Crystal, Symmetry, System, Theory, Remark, Result, lab value
C14 Laves phase TaFe2(10-11) surface, -, "terminated by 2 Fe, with Fe beneath", r2SCAN, -, workfunction 4.27 eV, -
tetragonal Ir9 Ti1 V2, P4/mmm, -, r2SCAN, -, "ħω_p (intraband, unscreened) 5.13 eV; unscreened plasma energy (minimum over polarisation directions) 4.80 eV; solar absorptance αs (opaque) 33 %; daylight transmittance of a 10 nm film 8 %; hyperbolic window width 0.00 eV; average interband contribution to Im(ε) in the 800–2500 nm range 50", -
γ′-tetracobalt nitride, -, -, r2SCAN+SOC, -, net magnetization 1.35 μB per atom, -
CaCu2Au4, I4/mmm, -, r2SCAN, -, G 23.2 GPa; Young's modulus 65.1 GPa; negative ratio of transverse to axial strain 0.40; density ρ 12.9 g/cm3; bulk modulus of elasticity 113 GPa; universal anisotropy 1.5, -
monoclinic Mg2 Sb4 Sr3, C2/m, -, r2SCAN+rVV10, -, dNN(Sb–Sb) 2.85 angstrom; shortest Mg–Sb distance 2.86 angstrom; shortest Sr–Sb distance 3.34 angstrom, -
SrIrGa3Al, Pmma, -, r2SCAN, -, electron occupation of the 3p subshell per aluminum atom 2.0; mean energy of the filled aluminum 3p states measured from the Fermi level -4.42 eV, -
SrZr4(AsO4)6, R-3, -, r2SCAN shifted to the HSE06 gap, -, real part of the refractive index at 589 nm with the electric field perpendicular to c 1.72; refractive index nc at 589 nm 1.73, -
orthorhombic Lu6 Ni2 Sn1, Immm, -, r2SCAN, -, C_abs/V of a small sphere in water (400–700 nm) 17 μm²/μm³; C_abs/V of a small sphere in water (700–1350 nm) 5.6 μm²/μm³, -
orthorhombic P14 Sn1 Zn1, Pnma, H_i, HSE06, -, (+1/-1) charge transition level above the VBM 1.42 eV; (+1/-1) charge transition level below the CBM 0.47 eV, -
"Fm-3m Ir(111) on Fm-3m LiF(100), fit 2", -, -, r2SCAN+rVV10, this method failed a lab check: work of separation, interface separation energy 0.431 J m⁻², -
cubic Mg1 Ni4 Ti1, F-43m, in the unit cell of MgZrNi4, r2SCAN, -, bulk modulus 131 GPa, -
triclinic C12H32Cl2CuN4O8, P-1, -, r2SCAN+rVV10, -, average volume per atom 8.5 Å³/atom, -
orthorhombic copper germanium selenide, Imm2, (001)-plane biaxial strain: -0.5%, r2SCAN+D3(BJ), -, calculated energy gap 0.00 eV, unstrained Cu2GeSe3 (Imm2): band gap 0.8 eV
rhombohedral silver hexachlororhenate, R-3, -, r2SCAN+rVV10, without LO-TO splitting, highest optical phonon frequency at Γ 350 cm-1, -
tetragonal Cr2 Np1 Si2, I4/mmm, -, r2SCAN, -, net magnetization 0.49 T, -
BTe, P-3m1, -, HSE06+D3, -, calculated energy gap 1.87 eV, -